Computed values

Task: estimate the r²SCAN, from the optical spectrum result for CaTaN$_2$ (Fd$\bar{3}$m).
Answer: conduction-electron plasma energy 4.28 eV

Q: What does r²SCAN, from the optical spectrum give for Fe$_8$Ga (I4/mmm)?
A: The conduction-electron plasma energy is 5.50 eV.

Q: What does r²SCAN, from the optical spectrum give for Ta$_3$WS$_8$ (Imm2)?
A: The conduction-electron plasma energy is 2.56 eV.

Q: What does r²SCAN+rVV10, from the optical spectrum give for CdSn$_2$As$_2$ (I4$_1$/amd)?
A: The conduction-electron plasma energy is 1.77 eV.